According to HSE06 with spin–orbit coupling, conduction electrons in SnSO4 [Pnma, No. 62] has a Seebeck coefficient at 600 K and a carrier concentration of 1e+18 cm⁻³ of -650 uV/K, a Seebeck coefficient at 600 K and a carrier concentration of 1e+19 cm⁻³ of -452 uV/K, a Seebeck coefficient at 600 K and a carrier concentration of 1e+20 cm⁻³ of -260 uV/K and a Seebeck coefficient at 600 K and a carrier concentration of 1e+21 cm⁻³ of -107 uV/K.